Computed values

According to r2SCAN+rVV10 shifted to the HSE06 gap, triclinic C10H10O3 (space group P-1) has a principal refractive index at 589 nm (46° from a) of 1.53, a n (λ = 589 nm, E at 30° to c) of 1.85 and a principal refractive index at 589 nm (44° from a) of 2.57.
At the HSE06+D3 level, Cd5SeS4 (space group R3m) shows a total magnetic moment per atom of 0.0 μB/atom.
At the DFT-HSE06 level, cubic CsMgNbO4 (space group F-43m) shows a theoretical smallest direct gap of 5.55 eV.
According to MACE-MPA-0 (machine-learned potential), Sr2Ru4Si3Ge (space group Amm2) (at 10 GPa) (remark: without LO-TO splitting) has a top zone-centre optical mode of 366 cm-1.
According to r2SCAN+U, rhombohedral NiSc2TiO6 (space group R3) has a total magnetic moment per atom of 0.0 μB/atom.
At the DFT-r2SCAN level, SrPtSnSi2 (space group I4mm) shows an interband ε_2 at 0.5 eV of 48, an interband ε_2 at 0.75 eV of 32, an interband ε_2 at 1 eV of 29, an interband ε_2 at 1.25 eV of 29, an interband ε_2 at 1.5 eV of 16 and an interband ε_2 at 2 eV of 15.
At the r2SCAN+U level, Ho2NiB4O10 (space group P21/c) (remark: 4f levels left out) shows an E_hull of 0.0 meV/atom, a volumetric mass density of 6.49 g/cm3 and a M_tot (excl. 4f) of 2 μB per formula unit.
At the r2SCAN+rVV10 with HSE06 band edges level, an aluminum monovacancy in orthorhombic Sr3AlSb3 (space group Cmce) (in the growth regime where the defect forms most readily) (remark: further charges may be stable) shows a formation energy at the VBM for charge state -3 of 2.86 eV.
At the DFT-r2SCAN level, cubic KCaRhH6 (space group F-43m) shows a V/N of 12 Å³ per atom.
At the rVV10 level, beta-carborundum shows a bulk elastic modulus of 206 GPa. In experiments on it, the bulk modulus is 224 GPa (β (cubic)).
At the r2SCAN with HSE06 band edges level, F on S's site in Sr3B2S6 (space group C2/c) (site 8f at 0.22 0.31 0.78) shows a no. of unpaired e⁻ (charge +1) of 0.00, a no. of unpaired e⁻ (charge 0) of 1 and a no. of unpaired e⁻ (charge -1) of 0.00.
According to DFT-PBEsol, LiNbO3-type ZnSnO3 (space group R3c) has a harmonic mean of the directional hole effective masses of 2.215 m_e.
At the DFT-PBEsol level, the (110) facet of tetragonal AgIn4 (space group I4/m) (film thickness 4.9 Å) shows a mean nearest-neighbour (NN) spacing of 2.906 Å, a slab thickness d between the centres of the outermost atoms of 3.321 Å and a minimum interatomic distance of 2.853 Å.
At the r2SCAN with the coupling to phonons level, CrB-type yttrium monosilicide shows an electronic heat capacity coefficient calculated with r2SCAN, after any correction for spin-orbit interaction of 2.83 mJ/(mol K²).
At the r2SCAN+rVV10 level, tetragonal FeNi(001) grown on fcc Cu(100), lattice match 4 shows a work per unit area to separate the interface into two free surfaces of 3.57 J/m2, a minimum atom–atom distance between film and substrate of 2.35 Å and a Φ(FeNi) − Φ(Cu) of 0.196 eV.
According to HSE06+SOC, electron transport in monoclinic Bi2AsS2 (space group C2/m) has a thermoelectric power (TEP) at 900 K with doping of 1e+18 per cubic centimetre of -36 μV/K, a thermoelectric power (TEP) at 900 K with doping of 1e+19 per cubic centimetre of -79 μV/K, a thermoelectric power (TEP) at 900 K with doping of 1e+20 per cubic centimetre of -174 μV/K and a thermoelectric power (TEP) at 900 K with doping of 1e+21 per cubic centimetre of -76 μV/K.
According to MACE-MPA-0 (machine-learned potential), LaLuSe3 (space group Pnma) has a V/N of 28 Å³ per atom.
At the DFT-HSE06 level, the silicon-fluorine pair (Si_Ga–F_N) in hexagonal gallium mononitride shows a μ_spin(q = +3) of 0 μB and a μ_spin(q = +1) of 0 μB.
At the DFT-HSE06 level, selenium-site arsenic in cubic K4GeSe4 (space group P-43n) (24i site at (0.1, 0.35, 0.61)) shows a (2+/+) defect level above the top of the valence band of 0.03 eV, a (2+/+) defect level below the bottom of the conduction band of 3.20 eV, a (+/0) defect level above the top of the valence band of 1.16 eV, a (+/0) defect level below the bottom of the conduction band of 2.08 eV, a (0/−) defect level above the top of the valence band of 2.03 eV and a (0/−) defect level below the bottom of the conduction band of 1.20 eV.
At the DFT-r2SCAN level, monoclinic lanthanum orthoantimonate (LaSbO4) (space group P21/c) shows a C11 of 198 GPa, a C12 of 93.1 GPa, a C13 of 84.5 GPa, a C22 of 279 GPa, a C23 of 129 GPa and a C33 of 286 GPa.
At the r2SCAN+rVV10 with HSE06 band edges level, InSe/MoS2 bilayer (remark: this method failed a lab check: barrier for holes) shows a ΔE_v (MoS2 relative to InSe) of 0.203 eV.
At the r2SCAN+rVV10 level, monoclinic K3USe4 (space group P2/c) shows an E_hull of 0.0 meV/atom, a cohesive energy per atom of 3.95 eV per atom, a volumetric mass density of 4.42 g/cm3 and an energy of formation including the spin-orbit interaction of -1.517 eV per atom.
According to HSE06+BSE, orthorhombic H5NCl2 (space group Imm2) (under 2 GPa pressure) has a binding energy of the first direct exciton of 1.149 eV, a lowest bright exciton energy of 6.038 eV and a refractive index at 589 nm including excitonic effects of 1.729.
According to DFT-r2SCAN, the (101) facet of tetragonal Cr2Al (space group I4/mmm) (top layer Cr, then Al) has a sphere-integrated magnetic moment of the topmost chromium atoms of 3.56 μB.
According to DFT-r2SCAN, monoclinic ScHfPd3 (space group C2/m) has a Sc 3d orbital occupancy per atom of 1.7, a barycentre of the filled part of the Sc 3d band referenced to the Fermi energy of -2.37 eV, a Hf 5d orbital occupancy per atom of 2.9, a barycentre of the filled part of the Hf 5d band referenced to the Fermi energy of -2.95 eV, a Pd 4d orbital occupancy per atom of 9.2 and a barycentre of the filled part of the Pd 4d band referenced to the Fermi energy of -3.57 eV.
At the DFT-r2SCAN level, triclinic ZnScAlSSe3 (space group P1) shows a lowest optical phonon frequency at Γ (imaginary shown as negative) of 68.67 cm-1, a mean clamped-ion dielectric constant of 5.488 and a mean long-wavelength refractive index of 2.343.
According to r2SCAN+rVV10, C12H12N8NiO (space group P-1) has a theoretical energy band gap of 3.3 eV.
According to DFT-HSE06, Sn2SiGeO8 (space group Pmma) has a heat of formation of -1.9 eV per atom.
At the DFT-r2SCAN level, monoclinic Co2GeSi (space group P21) shows a g(E_F) of 0.19 per eV per atom.
At the DFT-r2SCAN level, monoclinic Sb2AsS2 (space group C2/m) shows a total magnetic moment per atom of 0.0 μB/atom.
At the r2SCAN+rVV10 with HSE06 band edges level, Zr on Sn's site in ZrSnS3 (space group Pnma) (remark: further charges may be stable) shows an emission linewidth at 300 K for hole capture by the +1 charge state of 0.33 eV.
According to DFT-r2SCAN, trigonal YbAl2Ge2 (space group P-3m1) has a shortest Al–Ge bond length of 2.53 Å and a shortest Yb–Ge bond length of 2.98 Å.